With r2SCAN, we obtain for tetragonal RhPt₅ (P4/mmm) (biaxially strained by +3% in the (001) plane) a density of electronic states g(E) within roughly 0.2 eV on either side of the Fermi level of 1.776 states/eV per atom and a mean in-plane stress (negative in compression) of 6.214 GPa.